Calculated properties

At the DFT (r2SCAN) level, Ca₅Y₂O₈ (calcium yttrium oxide) in C2/m, monoclinic shows a volume of the unit cell of 441.9 Å³ and a number of atoms in the cell of 30. At the r2SCAN+rVV10 level, antiferroelectric orthorhombic sodium niobium oxide in Pbcm, orthorhombic shows a conventional cell volume of 469.2 Å³ and a number of atoms in the cell of 40. According to DFT (r2SCAN), Sr₂MgAg₂ intermetallic in P4/mbm, tetragonal has a cell volume of 297.6 Å³ and a number of atoms in the cell of 10. At the DFT (r2SCAN) level, Cs₃VO₄ (cesium orthovanadate) in P2₁/m, monoclinic shows a volume of the unit cell of 371.8 Å³ and a number of formula units Z of 2. According to DFT (r2SCAN), SrCdO₂ (strontium cadmium oxide) in P3m1, trigonal has a unit cell volume of 67.76 Å³, a number of atoms in the cell of 4 and a volume per atom of 16.94 Å³. At the r2SCAN+D3(BJ) level, LaAgGa₂Al intermetallic in I4̄m2, tetragonal shows a cell volume V (10 atoms) of 200.7 Å³. At the DFT (PBE) level, NbMoAl₁₀ intermetallic in P312, trigonal shows a volume of the conventional unit cell (12 atoms) of 190.4 Å³. At the mBEEF level, Y₂AuMg intermetallic in Fm3̄m, cubic shows a unit-cell volume (Z = 4) of 395.4 Å³ and a volume per atom of 24.71 Å³.